| crystal | functional | remark | result |
|---|---|---|---|
| two-layer HfNBr slab | r²SCAN+rVV10 | this method failed a lab check: normal stiffness | normal stiffness 52.1 GPa/nm |
| two-layer FeTe slab | r²SCAN+rVV10 | - | normal stiffness 39.7 GPa/nm; shear stiffness 27.6 GPa/nm; gap between the layers' outermost nuclei 3.180 Å |
| two-layer MgB2Se6 slab | r²SCAN+rVV10 | - | normal stiffness 47.8 GPa/nm; shear stiffness 8.05 GPa/nm; gap between the layers' outermost nuclei 2.42 Å |
| two-layer CuInP2Se6 slab | r²SCAN+rVV10 | - | normal stiffness 54.2 GPa/nm; shear stiffness 16.1 GPa/nm; gap between the layers' outermost nuclei 3.25 Å |